First-principles data

Cd2BaCs2O4 [No. 12] / r²SCAN / ΔE_f -1.60 eV per atom
Mg4InGa5 [P4/mmm] / r²SCAN / ΔE_f -0.07 eV per atom
Ir5NbMg2B2 [No. 127] / r²SCAN / ΔE_f -0.54 eV per atom
SrMgF4 [P21] / GGA-PBEsol / ΔE_f -3.72 eV per atom